Simulation summary

Compound, Space group, Functional, Result
SrB4O7, Pmn21, DFT-r2SCAN, conventional cell volume (24 atoms) 201.1 Å³
AgCdAlTe3, Cm, PBEsol+U, unit cell volume (Z = 2) 376.5 Å³
MgRu4Al7, C2, DFT-r2SCAN, cell volume V (24 atoms) 336.2 Å³
V4NbSi4, I4/m, PET-OMat-S (machine-learned potential), conventional cell volume (Z = 2) 258.8 Å³
Bi3SbO7, P-1, r²SCANh, volume of the conventional unit cell (22 atoms) 328.5 Å³
Ru2PdPt3, P4/mmm, DFT-r2SCAN, conventional cell volume 87.78 Å³; number of atoms in the cell 6
RbCuPuBr6, C2/c, r²SCAN+U+rVV10, cell volume 1257 Å³; number of formula units Z 4; volume per atom 34.93 Å³
Ga2Se2S, Cm, MACE-MPA-0+D3(BJ) (machine-learned potential), volume of the conventional unit cell 444.4 Å³; number of atoms in the cell 20